Computed values

Crystal & Symmetry & Theory & Remark & Result \\
\hline
monoclinic LiSc$_{2}$RuO$_{6}$ & C2/m & r²SCAN & another spin order may be lower & net moment 3.0 μB/formula unit \\
trigonal CrRuAl$_{3}$ & P3m1 & r²SCAN & - & net magnetic moment 0.00 μB/formula unit \\
cubic TiCo$_{4}$Cu & F$\bar{4}$3m & mBEEF & doubtful & total magnetic moment 5.01 μB per formula unit \\
orthorhombic Ni$_{5}$Hg & Cmmm & GGA-PBEsol & doubtful; another spin order may be lower & total magnetic moment 2.17 μB/formula unit \\
trigonal Ni$_{9}$Ga$_{2}$Ge & P$\bar{3}$m1 & r²SCAN & another spin order may be lower & total spin moment 2.31 μB/formula unit \\
orthorhombic FePtCo$_{6}$ & Cmcm & GGA-PBEsol & another spin order may be lower & net magnetic moment 12.67 μB per formula unit \\
hexagonal Y$_{3}$Ni$_{13}$B$_{2}$ & P6/mmm & GGA-PBE & - & magnetic moment 0.24 μB per formula unit \\
triclinic TaBF$_{8}$ & P$\bar{1}$ & r2SCAN+rVV10 & - & total magnetic moment 0.00 μB/formula unit \\
monoclinic V$_{2}$OF$_{7}$ & Pc & r2SCAN+U+rVV10 & - & total spin moment per formula unit 1.0 μB \\
Ga₄Rb₃AsBr₁₂ & #197 & r2SCAN+rVV10 & - & magnetic moment 0.00 μB/formula unit \\
cubic BaSrCeFeO$_{6}$ & F$\bar{4}$3m & r²SCAN & - & total magnetic moment 2.0 μB/formula unit \\
ScMoB4 & Pbam & r2SCAN+rVV10 & - & magnetic moment 0.00 μB/formula unit \\
orthorhombic LuSc$_{7}$Al$_{24}$N$_{32}$ & Cmm2 & r2SCANh & - & magnetic moment per formula unit 0.00 μB \\
trigonal Ca$_{3}$AgAl$_{5}$ & P$\bar{3}$m1 & GGA-PBEsol & - & net moment per formula unit 0.00 μB \\
Ba8SnO6 & Cmcm & r²SCAN & - & magnetic moment 0.00 μB per formula unit \\
monoclinic Ni$_{5}$O$_{4}$(AsO$_{4}$)$_{2}$ & C2/m & r²SCAN & - & total magnetic moment 0.00 μB/formula unit \\